Simulation summary

Task: estimate the r²SCAN result for PtHg2 (P4/mmm).
Answer: resistivity ρ at 300 K 9.9 micro-ohm cm

Task: estimate the r²SCAN result for C14 SrMg2 (P63/mmc).
Answer: resistivity ρ at 300 K 23.0 micro-ohm cm

Q: What does r²SCAN give for PtZnAg2 (P4mm)?
A: The resistivity ρ at 300 K is 4.1 micro-ohm cm.

Task: estimate the GGA-PBEsol result for TaAgAl (I4mm).
Answer: resistivity ρ at 300 K 29.4 micro-ohm cm

Task: estimate the GGA-PBEsol result for YScRuAg (P4mm).
Answer: resistivity ρ at 300 K 14.7 micro-ohm cm

Task: estimate the r²SCAN result for AuCu3-type Ga$_{3}$Sc.
Answer: resistivity ρ at 300 K 13.0 micro-ohm cm

Q: What does GGA-PBEsol give for Mg2RuGa3 (R-3m)?
A: The resistivity ρ at 300 K is 28.7 micro-ohm cm.

Q: What does r²SCAN give for CaRu2GeAs (I4mm)?
A: The resistivity ρ at 300 K is 30.4 micro-ohm cm.

Q: What does r²SCAN give for Y$_{4}$AsPSe$_{2}$ (No. 10)?
A: The resistivity ρ at 300 K is 20.0 micro-ohm cm.

Q: What does r²SCAN give for LaAu2AgZn2 (P-3m1) (on the lattice of SrAu2AgZn2)?
A: The resistivity ρ at 300 K is 39.7 micro-ohm cm.

Q: What does r²SCAN give for RuV$_{3}$ (No. 225)?
A: The resistivity ρ at 300 K is 8.2 micro-ohm cm.

Q: What does GGA-PBEsol give for Mg3ZrIr4 (P4/mmm) (on the lattice of Mg3TaIr4)?
A: The resistivity ρ at 300 K is 4.4 micro-ohm cm.

Task: estimate the r²SCAN result for NbTaZrSi$_{6}$ (No. 3).
Answer: resistivity ρ at 300 K 16.1 micro-ohm cm

Task: estimate the GGA-PBEsol result for L12 Ni$_{3}$Ti (No. 221) (remark: doubtful: two programs disagree under PBEsol).
Answer: resistivity ρ at 300 K 16.4 micro-ohm cm

Q: What does GGA-PBEsol give for CdSb$_{2}$ (No. 164)?
A: The resistivity ρ at 300 K is 20.8 micro-ohm cm.

Q: What does r²SCAN give for NiB (nickel monoboride) (No. 63)?
A: The resistivity ρ at 300 K is 9.7 micro-ohm cm.
Experiment gives it a resistivity of 50 μΩ cm (298 K).

Q: What does r²SCAN give for Nd$_{6}$CaSe$_{8}$ (No. 225)?
A: The resistivity ρ at 300 K is 31.6 micro-ohm cm.

Q: What does GGA-PBEsol give for CuNiLaSi$_{2}$ (No. 119) (fixed ZrNiCuSi$_{2}$ cell)?
A: The resistivity ρ at 300 K is 20.8 micro-ohm cm.

Q: What does GGA-PBEsol give for ZnAgHf (No. 129)?
A: The resistivity ρ at 300 K is 23.8 micro-ohm cm.

Q: What does r²SCAN give for Pd$_{5}$YAs (No. 123)?
A: The resistivity ρ at 300 K is 21.0 micro-ohm cm.

Q: What does r²SCAN give for La3SnO (Pm-3m)?
A: The resistivity ρ at 300 K is 42.0 micro-ohm cm.

Task: estimate the r²SCAN result for Al$_{3}$CuNiPt (No. 99).
Answer: resistivity ρ at 300 K 12.1 micro-ohm cm

Q: What does r²SCAN give for Pt$_{2}$NiCa$_{2}$ (No. 71)?
A: The resistivity ρ at 300 K is 14.0 micro-ohm cm.

Q: What does PBEsol + spin-orbit coupling give for Ir$_{2}$SrGe$_{2}$ (No. 139)?
A: The resistivity ρ at 300 K is 19.0 micro-ohm cm.

Task: estimate the r²SCAN result for ZrSiTe (zirconium silicon telluride) (No. 129).
Answer: resistivity ρ at 300 K 19.0 micro-ohm cm

Task: estimate the PBEsol + spin-orbit coupling result for SnCuHf (No. 186).
Answer: resistivity ρ at 300 K 36.0 micro-ohm cm

Q: What does GGA-PBEsol give for Ni$_{6}$TaSi$_{4}$ (No. 187)?
A: The resistivity ρ at 300 K is 40.8 micro-ohm cm.

Task: estimate the GGA-PBEsol result for IrTiCa (No. 129).
Answer: resistivity ρ at 300 K 72.5 micro-ohm cm

Task: estimate the PBEsol + spin-orbit coupling result for Ru$_{3}$Ta (No. 187).
Answer: resistivity ρ at 300 K 20.0 micro-ohm cm

Q: What does r²SCAN give for Ta$_{3}$ZrC$_{4}$ (No. 221)?
A: The resistivity ρ at 300 K is 21.0 micro-ohm cm.

Q: What does GGA-PBEsol give for SrLaAg2Si2 (P-3m1)?
A: The resistivity ρ at 300 K is 38.8 micro-ohm cm.

Task: estimate the GGA-PBEsol result for MgAu2AgAl2 (P-3m1).
Answer: resistivity ρ at 300 K 7.8 micro-ohm cm